Simulation summary

- hexagonal Ti3CN2 (P63/mmc, hexagonal): DFT (r2SCAN) unit-cell volume 116.2 Å³, number of atoms in the cell 12
- monoclinic Sn4Si9C (Cm, monoclinic): hybrid DFT (HSE06) unit-cell volume 603.8 Å³, number of formula units Z 2, volume per atom 21.56 Å³